crystal  space group  method  bulk modulus K [GPa]
OsIr$_3$Al$_4$  No. 229  r2SCAN  255